Computed values

r2SCAN predicts that GaZnCuPd in #216 has a L* (CIELAB colour) of 77, a CIELAB a* (+ red, − green) of 36, a b* value of 12 and a colour coordinate C* (CIELAB) of 38.
r2SCAN gives Zn5CuY6 in #71 a L* (CIELAB colour) of 74, a CIELAB a* (+ red, − green) of 1, a b* value of 1 and a colour coordinate C* (CIELAB) of 1.
r2SCAN gives BaLaAg10 in Pmmm a L* (CIELAB colour) of 86, a CIELAB a* (+ red, − green) of -1, a b* value of 9 and a colour coordinate C* (CIELAB) of 9.
r2SCAN predicts that Al3NiZr in #11 has a L* (CIELAB colour) of 77, a CIELAB a* (+ red, − green) of 0.00, a b* value of 1 and a colour coordinate C* (CIELAB) of 1.
r2SCAN gives Zn3Ir2Mg2 in #12 a L* (CIELAB colour) of 78, a CIELAB a* (+ red, − green) of -3, a b* value of 7 and a colour coordinate C* (CIELAB) of 8.
r2SCAN+rVV10 predicts that Y4SbTeSe2 in #10 has a L* (CIELAB colour) of 56, a CIELAB a* (+ red, − green) of 4, a b* value of -1 and a colour coordinate C* (CIELAB) of 5.
r2SCAN+rVV10 predicts that Zr2TeSe2 in #71 has a L* (CIELAB colour) of 71, a CIELAB a* (+ red, − green) of -5, a b* value of 7 and a colour coordinate C* (CIELAB) of 8.
r2SCAN predicts that Hf4Au2CN in P-3m1 has a L* (CIELAB colour) of 73, a CIELAB a* (+ red, − green) of 9, a b* value of -1 and a colour coordinate C* (CIELAB) of 9.
r2SCAN predicts that SnIn2Pd2 in #59 has a L* (CIELAB colour) of 83, a CIELAB a* (+ red, − green) of 3, a b* value of 0.00 and a colour coordinate C* (CIELAB) of 3.
r2SCAN gives Ti3CO3 in #11 a L* (CIELAB colour) of 59, a CIELAB a* (+ red, − green) of 15, a b* value of 12 and a colour coordinate C* (CIELAB) of 20.
r2SCAN gives ZnCoHf2 in #123 a L* (CIELAB colour) of 76, a CIELAB a* (+ red, − green) of 1, a b* value of 2 and a colour coordinate C* (CIELAB) of 3.
r2SCAN predicts that ScRuSb in Pnma has a L* (CIELAB colour) of 75, a CIELAB a* (+ red, − green) of 2, a b* value of 2 and a colour coordinate C* (CIELAB) of 3.